{"formula": "Y2HfN2", "sg": "C2/m", "xc": "rVV10", "cell volume V (10 atoms) [Å³]": 169.7, "volume per atom [Å³]": 16.97}
{"formula": "TaNb2Mo", "sg": "F-43m", "xc": "DFT-r2SCAN", "cell volume V (16 atoms) [Å³]": 276.5}
{"formula": "Cs2AgMnCl5", "sg": "Pmn21", "xc": "DFT-r2SCAN", "cell volume V [Å³]": 575.6, "number of formula units Z": 2, "volume per atom [Å³]": 31.98}
{"formula": "ZnAl2SnN4", "sg": "P1", "xc": "DFT-r2SCAN", "cell volume V (Z = 2) [Å³]": 190.0}
{"formula": "Zr4TiN5", "sg": "I4/m", "xc": "DFT-r2SCAN", "cell volume V (20 atoms) [Å³]": 232.2}
{"formula": "GaAlP2", "sg": "P-4m2", "xc": "PBE+D3(BJ)", "cell volume V [Å³]": 81.32, "number of formula units Z": 1, "volume per atom [Å³]": 20.33}
{"formula": "CaB2HfO6", "sg": "R-3c", "xc": "WC", "cell volume V (hexagonal axes) [Å³]": 674.1, "number of formula units Z": 6}
{"formula": "PbCdS2", "sg": "P3m1", "xc": "DFT-PBEsol", "cell volume V [Å³]": 116.5, "number of atoms in the cell": 4}